According to r²SCAN shifted to the HSE06 gap with spin–orbit coupling, ordered K$_{0.5}$Na$_{1.5}$AuBi [Pm, no. 6] has a computed onset above band gap of 0.25 eV, an onset of direct absorption at 10 per μm of 0.97 eV, a direct absorption at 589 nm of 45 per μm and an efficiency of an ideal solar cell 0.5 μm thick by direct absorption of 11.7 %.
At the r²SCAN+U shifted to the HSE06 gap level, Ni$_{2}$Mn$_{3}$Cr(PO$_{4}$)$_{6}$ [P1, no. 1] shows a computed onset above band gap of 0.10 eV, an onset of direct absorption at 10 per μm of 2.55 eV, a direct absorption at 589 nm of 0.00 per μm and an efficiency of an ideal solar cell 0.5 μm thick by direct absorption of 17.8 %.
At the r²SCAN+rVV10 shifted to the HSE06 gap level, K4US5 [I4] shows a computed onset above band gap of 0.24 eV, an onset of direct absorption at 10 per μm of 2.65 eV, a direct absorption at 589 nm of 0.00 per μm and an efficiency of an ideal solar cell 0.5 μm thick by direct absorption of 11.3 %.
At the r²SCAN+U shifted to the HSE06 gap level, MnGeO4 [Cmmm] shows a computed onset above band gap of 0.96 eV, an onset of direct absorption at 10 per μm of 3.52 eV, a direct absorption at 589 nm of 0.00 per μm and an efficiency of an ideal solar cell 0.5 μm thick by direct absorption of 3.1 %.
At the r²SCAN shifted to the HSE06 gap with spin–orbit coupling level, Ti2Ni2InBi [I-42d] shows a computed onset above band gap of 0.38 eV, an onset of direct absorption at 10 per μm of 1.21 eV, a direct absorption at 589 nm of 66 per μm and an efficiency of an ideal solar cell 0.5 μm thick by direct absorption of 12.0 %.
According to r²SCAN+U shifted to the HSE06 gap, Sr2LuWO6 [C2/m] has a computed onset above band gap of 1.60 eV, an onset of direct absorption at 10 per μm of 2.89 eV, a direct absorption at 589 nm of 0.27 per μm and an efficiency of an ideal solar cell 0.5 μm thick by direct absorption of 7.4 %.
At the r²SCAN+rVV10 shifted to the HSE06 gap level, C15H13N3O3 [P-1] shows a computed onset above band gap of 0.01 eV, an onset of direct absorption at 10 per μm of 3.00 eV, a direct absorption at 589 nm of 0.00 per μm and an efficiency of an ideal solar cell 0.5 μm thick by direct absorption of 8.9 %.
At the r²SCAN shifted to the HSE06 gap level, BaV$_{2}$O$_{4}$(SeO$_{3}$)$_{2}$·H$_{2}$O [P2$_{1}$/c, no. 14] shows a computed onset above band gap of 0.13 eV, an onset of direct absorption at 10 per μm of 3.76 eV, a direct absorption at 589 nm of 0.00 per μm and an efficiency of an ideal solar cell 0.5 μm thick by direct absorption of 7.9 %.
At the r²SCAN+rVV10 shifted to the HSE06 gap level, Cs$_{2}$TiSe$_{3}$ [C2/m, no. 12] shows a computed onset above band gap of 0.41 eV, an onset of direct absorption at 10 per μm of 3.13 eV, a direct absorption at 589 nm of 0.064 per μm and an efficiency of an ideal solar cell 0.5 μm thick by direct absorption of 13.7 %.
At the r²SCAN shifted to the HSE06 gap level, Li$_{3}$Y$_{3}$HfSe$_{8}$ [R$\bar{3}$m, no. 166] shows a computed onset above band gap of 0.46 eV, an onset of direct absorption at 10 per μm of 3.29 eV, a direct absorption at 589 nm of 0.00 per μm and an efficiency of an ideal solar cell 0.5 μm thick by direct absorption of 10.4 %.
According to r²SCAN+rVV10 shifted to the HSE06 gap, Na$_{3}$Ca$_{3}$AlSb$_{4}$ [P6$_{3}$mc, no. 186] has a computed onset above band gap of 0.84 eV, an onset of direct absorption at 10 per μm of 2.51 eV, a direct absorption at 589 nm of 2.6 per μm and an efficiency of an ideal solar cell 0.5 μm thick by direct absorption of 17.8 %.
According to r²SCAN shifted to the HSE06 gap with spin–orbit coupling, Bi2SnSe4 [Cmcm] has a computed onset above band gap of 0.26 eV, an onset of direct absorption at 10 per μm of 1.14 eV, a direct absorption at 589 nm of 56 per μm and an efficiency of an ideal solar cell 0.5 μm thick by direct absorption of 6.8 %.
According to r²SCAN shifted to the HSE06 gap, Cu$_{2}$HgO [I4$_{1}$/amd, no. 141] has a computed onset above band gap of 0.03 eV, an onset of direct absorption at 10 per μm of 2.32 eV, a direct absorption at 589 nm of 9.8 per μm and an efficiency of an ideal solar cell 0.5 μm thick by direct absorption of 28.8 %.
According to r²SCAN+rVV10 shifted to the HSE06 gap, Tl$_{3}$TmBi$_{2}$Te$_{6}$ [C2/m, no. 12] (remark: 4f levels left out) has a computed onset above band gap of 0.40 eV, an onset of direct absorption at 10 per μm of 1.90 eV, a direct absorption at 589 nm of 24 per μm and an efficiency of an ideal solar cell 0.5 μm thick by direct absorption of 21.1 %.
At the r²SCAN+rVV10 shifted to the HSE06 gap level, CaSn$_{4}$Se$_{6}$ [P1, no. 1] shows a computed onset above band gap of 0.36 eV, an onset of direct absorption at 10 per μm of 1.40 eV, a direct absorption at 589 nm of 36 per μm and an efficiency of an ideal solar cell 0.5 μm thick by direct absorption of 20.6 %.
According to r²SCAN shifted to the HSE06 gap, LaYZn2As2O2 [P4mm] has a computed onset above band gap of 0.61 eV, an onset of direct absorption at 10 per μm of 3.01 eV, a direct absorption at 589 nm of 0.93 per μm and an efficiency of an ideal solar cell 0.5 μm thick by direct absorption of 15.7 %.
At the r²SCAN+U shifted to the HSE06 gap level, Ba4Fe3MoO12 [P4/mmm] shows a computed onset above band gap of 0.37 eV, an onset of direct absorption at 10 per μm of 1.68 eV, a direct absorption at 589 nm of 19 per μm and an efficiency of an ideal solar cell 0.5 μm thick by direct absorption of 21.8 %.
At the r²SCAN+rVV10 shifted to the HSE06 gap level, Ra$_{2}$H$_{2}$Po [I4/mmm, no. 139] shows a computed onset above band gap of 0.20 eV, an onset of direct absorption at 10 per μm of 3.27 eV, a direct absorption at 589 nm of 0.00 per μm and an efficiency of an ideal solar cell 0.5 μm thick by direct absorption of 12.8 %.
At the r²SCAN shifted to the HSE06 gap level, K$_{2}$CuH$_{2}$F$_{8}$ [P2$_{1}$/c, no. 14] shows a computed onset above band gap of 0.05 eV, an onset of direct absorption at 10 per μm of 3.69 eV, a direct absorption at 589 nm of 0.00 per μm and an efficiency of an ideal solar cell 0.5 μm thick by direct absorption of 4.6 %.
According to r²SCAN+rVV10 shifted to the HSE06 gap, KLiRuCl$_{6}$ [P$\bar{3}$1c, no. 163] has a computed onset above band gap of 0.01 eV, an onset of direct absorption at 10 per μm of 1.84 eV, a direct absorption at 589 nm of 3.8 per μm and an efficiency of an ideal solar cell 0.5 μm thick by direct absorption of 13.1 %.
At the r²SCAN shifted to the HSE06 gap with spin–orbit coupling level, RbPbAs [P3m1, no. 156] shows a computed onset above band gap of 0.07 eV, an onset of direct absorption at 10 per μm of 1.41 eV, a direct absorption at 589 nm of 22 per μm and an efficiency of an ideal solar cell 0.5 μm thick by direct absorption of 11.6 %.
According to r²SCAN+rVV10 shifted to the HSE06 gap, AgBiO$_{2}$ [P2$_{1}$/m, no. 11] has a computed onset above band gap of 0.66 eV, an onset of direct absorption at 10 per μm of 3.38 eV, a direct absorption at 589 nm of 0.00 per μm and an efficiency of an ideal solar cell 0.5 μm thick by direct absorption of 4.4 %.
At the r²SCAN+rVV10 shifted to the HSE06 gap level, FrNaTe [P4/nmm, no. 129] shows a computed onset above band gap of 0.15 eV, an onset of direct absorption at 10 per μm of 3.50 eV, a direct absorption at 589 nm of 0.00 per μm and an efficiency of an ideal solar cell 0.5 μm thick by direct absorption of 9.3 %.
According to r²SCAN+U+rVV10 shifted to the HSE06 gap, NpTiCl$_{6}$ [C2/m, no. 12] has a computed onset above band gap of 0.11 eV, an onset of direct absorption at 10 per μm of 2.27 eV, a direct absorption at 589 nm of 0.00 per μm and an efficiency of an ideal solar cell 0.5 μm thick by direct absorption of 16.8 %.